Computed values

NiCoFeMn (#25) / PBEsol (remark: not the ground state) / net moment per formula unit 3.67 μB
perovskite praseodymium cobaltite (#62) / r2SCAN (remark: 4f moments left out) / net moment per formula unit 0.00 μB
AgBaP₇ (#11) / r²SCAN+rVV10 / net moment per formula unit 0.00 μB
NiScSi₂ (#71) / r2SCAN / net moment per formula unit 0.00 μB
Ga₂Ag₆La (#123) / r2SCAN / net moment per formula unit 0.00 μB
C22H36CoN6O12 (P-1) / r²SCAN+rVV10 / net moment per formula unit 3.00 μB
NiK₂Br₅ (#123) / r²SCAN+U+rVV10 / net moment per formula unit 0.00 μB
FeZr₂ (#140) / r2SCAN / net moment per formula unit 1.55 μB
Cu₃AsS₄ (#31) / HSE06 / net moment per formula unit 0.00 μB
Cu₂Co₂PtIr (#156) / AM05 (remark: another spin order may be lower) / net moment per formula unit 3.93 μB
Al₃CuNi (#10) / r2SCAN / net moment per formula unit 0.00 μB
Rh₃Zr₂Li (#123) / r2SCAN / net moment per formula unit 0.00 μB